First-principles data

Crystal & Space group & Method & Formation enthalpy [eV atom⁻¹] \\
\hline
monoclinic CsAs$_{4}$O$_{6}$F & C2 & HSE06+D3 & -1.31 \\
ScAlCO & R-3m & r2SCAN+rVV10 & -1.95 \\
Co11Ni12B6 & Fm-3m & r2SCAN & -0.13 \\
orthorhombic Rb$_{2}$CuTaSe$_{4}$ & Fddd & PBE & -0.97 \\